Formula & Space group & Method & Result \\
\hline
Ti$_{3}$FeRh$_{2}$ & P4/mmm & r2SCAN & reflectance at 589 nm 52.86 %; extinction coefficient at 589 nm 3.023; refractive index at 193 nm 0.812 \\
Os2TaGa & Fm-3m & r²SCAN+rVV10 & shear modulus 147 GPa; Young's modulus 378 GPa \\